DFT (PBEsol) predicts that LiMgP [R-3m] has a mh* (harmonic average over directions) of 0.420 m_0, a Voigt–Reuss–Hill shear modulus of 38.86 GPa, an E_VRH of 93.12 GPa, a C11 of 110.5 GPa and a C12 of 30.69 GPa.